Computed values

Ce2NiB10 (Pbam)
functional: r2SCAN
worst-axis resistivity scaling figure of merit ρ0 × λ: 27.9 ×10⁻¹⁶ Ω m²
current spin polarization: -39 %

ZnIn2Bi (R3m)
functional: r2SCAN+rVV10
worst-axis resistivity scaling figure of merit ρ0 × λ: 15.5 ×10⁻¹⁶ Ω m²

CaRh2PdB (P4/mmm)
functional: r2SCAN
worst-axis resistivity scaling figure of merit ρ0 × λ: 16.5 ×10⁻¹⁶ Ω m²
current spin polarization: -17 %

Ta2Cr3Ge (R-3m)
functional: r2SCAN
worst-axis resistivity scaling figure of merit ρ0 × λ: 25.2 ×10⁻¹⁶ Ω m²

Mg2CoRuAs2 (Ibam)
functional: r2SCAN
worst-axis resistivity scaling figure of merit ρ0 × λ: 29.9 ×10⁻¹⁶ Ω m²

Li2Lu3Ge3 (Cmcm)
functional: r2SCAN
worst-axis resistivity scaling figure of merit ρ0 × λ: 92.4 ×10⁻¹⁶ Ω m²
current spin polarization: 31 %

La4Zn (I4/mmm)
functional: r2SCAN
worst-axis resistivity scaling figure of merit ρ0 × λ: 39.9 ×10⁻¹⁶ Ω m²
current spin polarization: -4 %

Ta3Ru2Pt (Pmma)
functional: r2SCAN
worst-axis resistivity scaling figure of merit ρ0 × λ: 16.6 ×10⁻¹⁶ Ω m²